Cu₃Ga₄NiY₂ [P4̄m2]; r2SCAN meta-GGA; width of hyperbolic range 0.00 eV; mean interband ε2 from 800 to 2500 nm 33
CSi₂Sn [Fmm2], biaxial ε∥ = -1.5%, (010) plane; BEEF-vdW; lowest optical phonon at the zone centre (negative if imaginary) 142.3 cm⁻¹